First-principles data

crystal	space group	case	method	remark	energy of cleavage [J/m²]
γ-HAlO$_{2}$	Cmc2$_{1}$	two-dimensional crystal, 1L	PBE+D3	-	1.1
ZrTe2	P-3m1	sheet, 2 layers	PBE+D3(BJ)	-	0.6
monoclinic AlGaIn₂Se₂Te₂	Pm, no. 6	2D slab, 1-layer	PET-OMat-S+D3(BJ) (machine-learned potential)	-	0.3
Sb2STe2	R3m	sheet, 2 layers	PBE+D3(BJ)	-	0.5
P-copper tungsten sulfide	-	two-dimensional crystal, 4 monolayers	r2SCAN+D3(BJ)	-	0.4
BiSbSe2Te	P2/m	sheet, 2 layers	DFT-LDA	-	0.3
3R-tantalum disulfide	R3m	two-dimensional crystal, 3 monolayers	PBE+D3(BJ)	-	0.6
HfSeS	P3m1	sheet, 2 layers	PBE+D3(BJ)	-	0.4
WSSe	P-3m1	sheet, 2 layers	PBE+D3(BJ)	-	0.6
BiSbTe$_{3}$	C2/m	two-dimensional crystal, 1L	SevenNet-0+D3(BJ) (machine-learned potential)	-	0.4
CdCl2	R-3m	sheet, 4 layers	rev-vdW-DF2	-	0.2
NbSTe	R3m	two-dimensional crystal, 1L	PBE+D3(BJ)	-	0.6
rhombohedral ZnIn2S4	R3m	sheet, 2 layers	PET-MAD-S 1.6+D3(BJ) (machine-learned potential)	-	0.6
PdTa$_{2}$S$_{6}$	C2/m	two-dimensional crystal, 2 monolayers	PBE+D3(BJ)	-	0.5
3R-MoS2	R3m	sheet, 1 layer	DFT-LDA	-	0.3
romarchite (tin monoxide)	-	two-dimensional crystal, 2 monolayers	PBE+D3(BJ)	-	0.6
indium monosulfide	R3m	two-dimensional crystal, 2 monolayers	PBE+D3(BJ)	doubtful: differences from other cells or methods may come from unequal k-meshes, smearings or other settings	0.3
ZrSeTe	P$\bar{3}$m1	two-dimensional crystal, 3 monolayers	PBE+D3(BJ)	-	0.5
Bi3SbTe6	Pm	sheet, 2 layers	PET-MAD-S 1.6+D3(BJ) (machine-learned potential)	-	0.3
Sn$_{3}$HfS$_{8}$	C2/m	two-dimensional crystal, 1L	PET-OMat-S+D3(BJ) (machine-learned potential)	-	0.3
monoclinic indium monoselenide	-	two-dimensional crystal, 1L	PBE+D3	-	0.4
SbNbS$_{4}$	P2/m	two-dimensional crystal, 3 monolayers	PBE+D3(BJ)	-	0.4
CuI	P3m1	sheet, 3 layers	r2SCAN+D3(BJ)	-	0.3
B$_{4}$N$_{3}$P	R$\bar{3}$m	two-dimensional crystal, 2 monolayers	PBE+D3(BJ)	-	0.3